Computed values

Compound & Space group & Functional & Unit cell volume [Å³] & Number of atoms in the cell \\
\hline
Na$_2$Fe$_5$Bi & #63 & DFT (PBE) & 566.7 & 32 \\